Nb2Co2Ga (P4/mbm) by DFT (r2SCAN) => net spin moment 0.0 Bohr magnetons per atom